Within DFT-r2SCAN, TaVO5 in Pnma (remark: has imaginary modes; without LO-TO splitting) is found to have a highest zone-center phonon frequency of 1071 cm-1.
Within DFT-HSE06, C2V2Zr in Immm (remark: without LO-TO splitting) is found to have a highest zone-center phonon frequency of 698 cm-1.
AlAs3Ga4P2 in R3m (ε_biax = -1.5% in the (0001) plane) was studied in SevenNet-l3i5 (machine-learned potential) (remark: without LO-TO splitting), where its highest zone-center phonon frequency equals 401 cm-1.
F2OSi in Pnna was studied in r2SCAN+rVV10 (remark: has imaginary modes; without LO-TO splitting), where its highest zone-center phonon frequency equals 1178 cm-1.
Within PET-MAD-S 1.6 (machine-learned potential), LaAgCuZn3 in P-6m2 (remark: without LO-TO splitting) is found to have a highest zone-center phonon frequency of 204 cm-1.
BeZn3Te4 in R3m (+2.25% shear strain between [1-100] and [0001]) was studied in DFT-PBEsol (remark: without LO-TO splitting), where its highest zone-center phonon frequency equals 467 cm-1.
As2BaPd2 in P4/mmm was studied in DFT-HSE06 (remark: without LO-TO splitting), where its highest zone-center phonon frequency equals 230 cm-1.
Bi2InTi5 in I4/mcm was studied in DFT-PBEsol (remark: without LO-TO splitting), where its highest zone-center phonon frequency equals 290 cm-1.
Within PET-MAD-S 1.6 (machine-learned potential), Cd3GaSr4 in Pmm2 (remark: without LO-TO splitting) is found to have a highest zone-center phonon frequency of 133 cm-1.
Mg2MoO6Sc in P1 was studied in r2SCAN+U (remark: without LO-TO splitting), where its highest zone-center phonon frequency equals 775 cm-1.
Within DFT-r2SCAN, BaOSeZn in P63mc (fixed BaZnOS cell) (remark: without LO-TO splitting) is found to have a highest zone-center phonon frequency of 619 cm-1.
Al2INaS3 in Cm (ε_biax = -0.75% in the (001) plane) was studied in DFT-r2SCAN (remark: without LO-TO splitting), where its highest zone-center phonon frequency equals 489 cm-1.
S2Se2Sn5Te in R3m ((10-10)-plane biaxial strain: +2.4%, cell clamped out of plane) was studied in PET-OMat-S (machine-learned potential) (remark: without LO-TO splitting), where its highest zone-center phonon frequency equals 207 cm-1.
CdSSeZn in P-4m2 was studied in DFT-r2SCAN (remark: without LO-TO splitting), where its highest zone-center phonon frequency equals 299 cm-1.
Within DFT-HSE06, CsCl-type AuMg (ε_biax = +2.25% in the (001) plane) (remark: doubtful: the k-mesh, or the interpolation on it, may be too coarse; without LO-TO splitting) is found to have a highest zone-center phonon frequency of 186 cm-1.
O5SeTi6 in P-62m (ε_biax = +2% in the (10-10) plane) was studied in N12 (remark: without LO-TO splitting), where its highest zone-center phonon frequency equals 460 cm-1.